Calculated properties

| crystal | symmetry | system | measured | functional | remark | result |
|---|---|---|---|---|---|---|
| MgMnV2O6 | Cm | - | - | r2SCAN with spin–orbit coupling | - | Mn orbital moment for magnetization along [0.25 −0.30 1] -0.003 μB; Mn orbital moment for magnetization along [−0.26 1 0.23] -0.002 μB |
| wurtzite BeSe | P63mc | - | BeSe (F-43m): band gap = 4.2 eV | r²SCAN | - | calculated E_g 3.71 eV |
| HfSiO4 | I41/amd | N on O's site next to a vacancy of O | - | HSE06 | shallow levels aren't counted | most negative stable charge state -3 e |
| Ca3Mo2O7 (1 0 0) surface | Cc, #9 | top layer O, then Ca, from the bulk band edges | - | r2SCAN+U | - | surface ionization potential (IP) 3.08 eV |
| Bi2NiAlO6 | R3 | - | - | r2SCAN+U | - | elastic modulus c15 -3.5 GPa |
| C8H6O2 | P21/c | - | - | HSE06 | - | calculated E_g 3.96 eV |
| BaSr2Pd2 | Cmc21, #36 | - | - | r2SCAN+rVV10 | - | calculated electronic band gap of a single layer 0.00 eV |
| SrCu2In2 | C2/m, #12 | - | - | r²SCAN | - | ρ_calc 6.53 g/cm³; formation energy ΔE_cp relative to the most competing phases 83 meV per atom; crystal binding energy relative to isolated atoms 3.17 eV per atom; electronic density of states at the Fermi level N(E_F) 0.54 per eV per atom |
| RbCoMnCl6 | P1 | - | - | r2SCAN+U+rVV10 | - | average QTAIM atomic volume of Rb 28.5 Å³; average QTAIM atomic volume of Co 10.5 Å³; average QTAIM atomic volume of Mn 9.6 Å³; average QTAIM atomic volume of Cl 30.1 Å³ |
| La4BiTe2Se | P2/m, #10 | - | - | r2SCAN+rVV10 | - | reflectivity at 450 nm 27 %; reflectivity at 550 nm 26 %; reflectivity at 633 nm 22 %; reflectivity at 650 nm 21 % |
| Zr2TaSiC4 (11-20) surface | P3m1, #156 | 5.1 Å thick | - | PBEsol | doubtful: this method may have relaxed the cell to another structure than the given one | N(E) within ~0.2 eV of E_F 0.359 states/eV per atom |
| VCrCo2Si2 | P21/m, #11 | - | - | PBEsol | - | magnetic moment 0.00 Bohr magnetons per atom |
| CdZnSe2 | Cm | interstitial H, in the growth that favours it most | - | r2SCAN+rVV10 with HSE06 band edges | - | ΔE_f(q = +1) with the Fermi energy at the VBM 0.81 eV; ΔE_f(q = -1) with the Fermi energy at the VBM 3.62 eV |
| C9H18Cl4N3O2P3 | P-1, #2 | - | - | HSE06 | - | calculated E_g 5.86 eV |
| Y3Ir2Ga7 | Cmmm | 193Ir Mössbauer spectrum | - | r²SCAN | - | isomer shift at Ir nuclei with respect to a metallic Ir absorber 0.53 mm/s |
| Cd2B2O5 | P-1 | N on O's site, site 2i at 0.48 0.15 0.7, in the growth that favours it most | - | r2SCAN with HSE06 band edges | - | ΔE_f(q = +1) with the Fermi energy at the VBM 2.25 eV; ΔE_f(q = 0) with the Fermi energy at the VBM 2.81 eV; ΔE_f(q = -1) with the Fermi energy at the VBM 5.14 eV |
| HgSc2Se2Te2 | C2, #5 | - | - | PBEsol | - | elastic Debye temperature θ_D 123.3 K |
| Hf7ZrO16 | P-1, #2 | point defect Nb(Zr) | - | r2SCAN with HSE06 band edges | - | zero-phonon line energy E_ZPL for capture of a hole by the defect with charge 0 3.64 eV; d_FC (hole capture, initial charge state 0) 0.76 eV; average phonon energy for hole capture in charge state 0 77 meV; S (Huang–Rhys, lower bound) for h⁺ capture at q = 0 9.8; photoluminescence peak energy for radiative recombination of a valence-band hole with the defect in charge state 0 2.88 eV |
| ScBiS3 | R3c, #161 | biaxially strained by -2% in the (0001) plane | - | vdW-DF2 | - | harmonic mean of the directional hole effective masses 1.009 m_0 |
| gallium nitride | - | molybdenum interstitial migration, wurtzite, q=+2, unpaired electrons: 2 | - | RPA+ on HSE06's orbitals | this method missed its lab check | diffusion barrier in the (0 0 1) plane 1.63 eV |
| cubic Li2Se(110)/tetragonal CuInSe2(110) | - | - | - | r2SCAN+rVV10 with HSE06 band edges | - | E_v(Li2Se) - E_v(CuInSe2) -1.04 eV; E_c(Li2Se) - E_c(CuInSe2) 1.90 eV |
| Fe4CoNi15 | P4/mmm | - | - | HSE06 | - | N(E) within ~0.4 eV of E_F 0.219 states/eV per atom; spin polarization near E_F -3.96 %; largest local spin magnetic moment μ_spin 3.551 μB |
| Ba4InTe5 | I4, #79 | - | - | r2SCAN+rVV10 | - | ΔH_f -1.68 eV per atom |
| Ti6MnAs2 | P-62m, #189 | - | - | r²SCAN | - | g(E_F) 0.65 per eV per atom |
| wurtzite cadmium oxide | P63mc, #186 | electrons as charge carriers | - | HSE06 with spin–orbit coupling | - | S at carrier concentration 1e+18 cm⁻³ and T = 300 K -266 μV K⁻¹; S at carrier concentration 1e+19 cm⁻³ and T = 300 K -103 μV K⁻¹; S at carrier concentration 1e+20 cm⁻³ and T = 300 K -28 μV K⁻¹ |
| In2GaAl2Sb5 | Imm2, #44 | - | - | r²SCAN | - | lattice parameter a 4.470 Å; cell parameter along the b axis 22.29 Å; length of lattice vector c 6.317 Å; ρ_calc 5.075 g/cm³; avg. NN distance r_NN 2.699 Å |
| amorphous Zr53Al47 oxide | - | - | - | r2SCAN+rVV10 | a learned potential made the glass | density d 4.61 g/cm³ |
| HfPdAu4 | C2/m | - | - | r²SCAN | - | elastic modulus c46 -16.7 GPa |
| Co2NiPt8 | C2/m, #12 | - | - | r2SCAN with spin–orbit coupling | - | spin magnetization μ₀M 0.57 T |
| MoIrNi | P21/m | -1.5% biaxial strain in the (001) plane | - | HSEsol | - | mean atomic volume 12.8 Å^3/atom |
| Sc6Ge2PTe3 | C2/m, #12 | - | - | r²SCAN | - | mean net atomic charge of Sc from Bader analysis 1.62 e; mean net atomic charge of Ge from Bader analysis -1.94 e; mean net atomic charge of P from Bader analysis -1.89 e; mean net atomic charge of Te from Bader analysis -1.31 e |
| Ba2Ca(BO3)2 | C2/m, #12 | electrons as charge carriers | - | HSE06 with spin–orbit coupling | - | peak τ-scaled power factor σS²/τ at 300 K 3.9 ×10¹⁰ W/(m K² s); peak τ-scaled power factor σS²/τ at 600 K 11 ×10¹⁰ W/(m K² s); peak τ-scaled power factor σS²/τ at 900 K 18 ×10¹⁰ W/(m K² s) |